According to r2SCAN+U, La$_2$CoCrO$_6$ (P2$_1$/c) has a square root of the a-axis mean-square displacement of Cr at 298 K of 0.053 Å, a b-axis RMS displacement of Cr at 298 K of 0.053 Å, an rms displacement of Cr along c at 298 K of 0.054 Å, a square root of the a-axis mean-square displacement of O at 298 K of 0.077 Å, a b-axis RMS displacement of O at 298 K of 0.082 Å and an rms displacement of O along c at 298 K of 0.077 Å.

According to r2SCAN+rVV10, CaMg2Bi2 (P-3m1) has an rms displacement of Ca along c at 298 K of 0.117 Å, an rms displacement of Ca perpendicular to c at 298 K of 0.121 Å, an rms displacement of Mg along c at 298 K of 0.118 Å, an rms displacement of Mg perpendicular to c at 298 K of 0.117 Å, an rms displacement of Bi along c at 298 K of 0.104 Å and an rms displacement of Bi perpendicular to c at 298 K of 0.102 Å.

According to r²SCAN, Lu2Ge2O7 (P41212) has an rms displacement of Lu along c at 298 K of 0.064 Å, an rms displacement of Lu perpendicular to c at 298 K of 0.064 Å, an rms displacement of Ge along c at 298 K of 0.068 Å, an rms displacement of Ge perpendicular to c at 298 K of 0.060 Å, an rms displacement of O along c at 298 K of 0.086 Å and an rms displacement of O perpendicular to c at 298 K of 0.088 Å.